{"compound": "CeBa₃Se₇", "space_group": "#44", "system": "temperature: 300, bands: hse06, doping: 19", "method": "Boltzmann transport with scattering in proportion to the density of states (r2SCAN's bands fitted to HSE06's, with spin-orbit coupling)", "Seebeck coefficient at room temperature and an electron concentration of 10¹⁹ cm⁻³ (scattering rate proportional to the DOS) [uV/K]": -459, "p-type Seebeck coefficient S (10¹⁹ cm⁻³, 300 K, DOS-proportional scattering) [uV/K]": 352}